First-principles data

compound	symmetry	case	functional	computed band gap [eV]	experiment
Be2CaO10Si2Y2	P21/c	-	HSE06	6.68	-
AgCrLiO4	I-4	+3.6% uniaxial strain along [001], other dimensions held	evGW@r²SCAN	5.76	-
C4H7GaO8	Ibam	-	HSE06	6.43	-
Cl6InK2Tl	R3	-	r²SCAN+rVV10	3.38	-
Br6CrRb3	R-3c	-	HSE06	3.15	-
Ag7CmNbV7O8F32	P1	-	HSE06	1.04	-
MgSc5Zn4	P4/mmm	-	HSE06	0.00	-
Mg2HgTe3	Fdd2	-	HSE06	1.99	-
InIr4Y	F-43m	-	HSE06	0.00	-
lithium zinc arsenide (LiZnAs)	R-3m	-	BEEF-vdW	0.64	LiZnAs (F-43m): band gap = 1.51 eV
AgBClF4	P4/nmm	-	HSE06	1.42	-
AgCuLaSr	F-43m	on the lattice of CaLaAgCu	HSEsol	0.00	-
CsSrCo2Br8	P-1	-	HSE06	1.01	-
Bi3Ga2IrO9	P-3	-	QSGW	2.95	-
F4SrZn	I41/a	+1.5% biaxial strain in the (100) plane	PBEsol	5.07	-
SrLaZn10	Pmmm	-	r2SCAN	0.00	-